DFT results

- Ba2 Br1 H3 (#164), +1.5% shear strain between [11-20] and [1-100]: PBE0 calculated smallest direct gap 4.110 eV
- As2 Cr1 V1 (#26): r2SCAN meta-GGA energy of formation -0.53 eV/atom
- CoRh2 (P4/nmm): r2SCAN meta-GGA states at the Fermi level per eV per atom of its element (Co 3d) 1.00, states at the Fermi level per eV per atom of its element (Rh 4d) 1.07
- cubic BaMoO3, -3% uniaxial strain along [111], other dimensions held: r2SCAN meta-GGA density of states within about 0.2 eV of the Fermi level 0.363 states/eV per atom, energy relative to the unstrained cell 12.38 meV/atom, uniaxial stress, positive in tension -10.36 GPa
- Ba1 Ga2 Ge2 Sr1 (#99): r2SCAN+SOC density of states within about 0.2 eV of the Fermi level 0.313 states/eV per atom
- Sc4BiTe2Se (I4/mmm): SOGGA energy of formation -1.14 eV/atom
- Ga2SiSe (I-42d), (211) surface: r2SCAN meta-GGA surface energy 0.76 J/m2
- LuMnO3 (P63cm): HSE06 hybrid DFT sizes of the largest moments within atomic spheres (Mn) 3.26 μB; vs experiment: ordered moment 3.7 μB (hexagonal YMnO3 type, for Mn, neutron diffraction)
- As3 Se4 (#166), 2D sheet, 1 layer: HSE06+D3(BJ) work function 4.44 eV
- Ge1 Nb1 Rh1 (#187): r2SCAN meta-GGA interband ε2 (3 eV) 20, interband ε2 (5 eV) 19
- Ag3 Ba1 In4 (#123): r2SCAN meta-GGA (remark: metallic, and in good metals electrons carry most of the heat) bulk over shear modulus 2.98, longitudinal sound speed 3.18 km/s, transverse sound speed 1.53 km/s, mean sound speed 1.72 km/s, Debye temperature 173 K, minimum lattice thermal conductivity 0.40 W/(m K)
- ThTa2O7 (C2/m): r2SCAN meta-GGA field gradient Vzz (Th) 38.3 ×10²¹ V/m², field gradient's asymmetry (Th) 0.64, quadrupole coupling size (Th) 2880 MHz, highest NQR line (Th) 808 MHz